formula, space group, functional, result
tetragonal CaAu₂O₂, "I4₁/amd, #141", r2SCAN+rVV10, volume of the conventional unit cell (20 atoms) 319.6 Å³
Zn, Fm-3m, HISS, volume of the conventional unit cell (4 atoms) 59.69 Å³; volume per atom 14.92 Å³
GaAl2N2As, Imm2, DFT-PBE, volume of the conventional unit cell (12 atoms) 169.0 Å³; volume per atom 14.08 Å³
monoclinic Nb₂Se₂S, "P2₁/m, #11", DFT-r2SCAN, volume of the conventional unit cell (10 atoms) 198.6 Å³